Task: estimate the HSE06 with r2SCAN's spin-orbit shift result for a bilayer with InOBr on top of WS<sub>2</sub>.
Answer: computed lower sheet's gap 2.04 eV and computed upper sheet's gap 3.65 eV

Task: estimate the HSE06 with r2SCAN's spin-orbit shift result for a bilayer with MoS<sub>2</sub> on top of ZrSe<sub>2</sub>.
Answer: computed lower sheet's gap 1.075 eV and computed upper sheet's gap 2.074 eV

Task: estimate the HSE06 with r2SCAN's spin-orbit shift result for a bilayer with BiTeBr on top of MoTe<sub>2</sub> (remark: unreliable, as it has next to no gap).
Answer: computed lower sheet's gap 1.37 eV

Task: estimate the HSE06 with r2SCAN's spin-orbit shift result for a bilayer with ZrSeS on top of MoTeS.
Answer: computed lower sheet's gap 1.49 eV and computed upper sheet's gap 1.38 eV

Q: What does HSE06 with r2SCAN's spin-orbit shift give for Bi2Te3 on In2Se3-oct?
A: The computed lower sheet's gap is 1.50 eV.

Task: estimate the HSE06 with r2SCAN's spin-orbit shift result for a bilayer with PtTeSe on top of MoTe<sub>2</sub>.
Answer: computed lower sheet's gap 1.367 eV and computed upper sheet's gap 1.131 eV

Q: What does HSE06 with r2SCAN's spin-orbit shift give for a bilayer with WTeS on top of PdS<sub>2</sub>?
A: The computed lower sheet's gap is 2.214 eV and the computed upper sheet's gap is 1.649 eV.

Q: What does HSE06 with r2SCAN's spin-orbit shift give for a bilayer with WTeS on top of MoS<sub>2</sub>?
A: The computed lower sheet's gap is 2.074 eV and the computed upper sheet's gap is 1.649 eV.

Task: estimate the HSE06 with r2SCAN's spin-orbit shift result for a bilayer with BiTeBr on top of WSi<sub>2</sub>N<sub>4</sub>.
Answer: computed lower sheet's gap 2.73 eV

Task: estimate the HSE06 with r2SCAN's spin-orbit shift result for ZnPS3 on phosphorene.
Answer: computed lower sheet's gap 1.554 eV and computed upper sheet's gap 3.430 eV